DFT results

CuAuBi2Te6 in Cm, uniaxial strain ε = +1.6% along [001]
functional: r2SCAN
atomic volume: 33.7 Å^3/atom

Sr3S2Cl2 in C2/m
functional: r2SCAN+rVV10
b-axis hole effective mass: 1.4 m0
effective hole mass parallel to a: 1.7 m0

V2Co3Ni in C2
functional: PBEsol
formation enthalpy: -0.14 eV/atom

CaAlSiN3 (CASN) in P21, n-type carriers
functional: HSE06 + spin-orbit coupling
S at carrier concentration 1e+18 cm⁻³ and T = 300 K: -515 uV/K
S at carrier concentration 1e+19 cm⁻³ and T = 300 K: -319 uV/K
S at carrier concentration 1e+20 cm⁻³ and T = 300 K: -138 uV/K
S at carrier concentration 1e+21 cm⁻³ and T = 300 K: -33 uV/K

Ba3HfIr2O9 in P63/mmc
functional: r2SCAN
remark: may be too low, without LO-TO splitting
phonon cut-off frequency ν_max: 800 cm-1

BaCaAuBi in F-43m
functional: HSE12s
computed band gap: 0.60 eV

La8AuSn2 in C2/m
functional: r2SCAN
partial DOS of La 5d states at EF per eV and La atom: 1.05
partial DOS of La 4f states at EF per eV and La atom: 0.12
partial DOS of Au 5d states at EF per eV and Au atom: 0.098
partial DOS of Sn 5s states at EF per eV and Sn atom: 0.018
partial DOS of Sn 5p states at EF per eV and Sn atom: 0.20

Sc4ZnS2 in Cmcm
functional: r2SCAN
shear modulus: 45.7 GPa
Young's modulus: 117 GPa
lateral contraction ratio ν: 0.28
calculated density: 3.75 g/cm3
K: 88.0 GPa
elastic anisotropy (universal index): 1.0